With r2SCAN meta-GGA, we obtain for K2BaIrO5 [Immm] (at 2 GPa) a longest Ir bond length in the first coordination shell of 1.944 Å and a volumetric strain of -2.430 %.